LDA run on ordered In₀.₅Al₀.₅P₀.₅Sb₀.₅ in Pm, No. 6 finished: unit-cell volume (8 atoms) = 211.8 Å³
r2SCAN run on CdHgZnS₃ in P2₁, No. 4 finished: unit-cell volume = 281.3 Å³, number of atoms in the cell = 12
PBE run on ordered Ni₂Si₀.₂₅Ge₀.₇₅ in P-6m2, No. 187 finished: unit-cell volume (12 atoms) = 140.7 Å³
r2SCAN run on MnAl6C4 in P-3m1 finished: unit-cell volume (Z = 2) = 277.6 Å³
r²SCAN+rVV10 run on ZnCo2S4 in Fd-3m finished: unit-cell volume = 870.8 Å³, number of atoms in the cell = 56
MACE-MPA-0 (machine-learned potential) run on Ta₆AlGe in Pm-3, No. 200 finished: unit-cell volume = 135.8 Å³, number of formula units Z = 1, volume per atom = 16.98 Å³
r2SCAN run on VCu2Zn in P4/mmm finished: unit-cell volume (32 atoms) = 399.0 Å³
r²SCAN+D3(BJ)-ATM run on Li₃VS₂Se₂ in Cmm2, No. 35 finished: unit-cell volume = 422.7 Å³, number of formula units Z = 2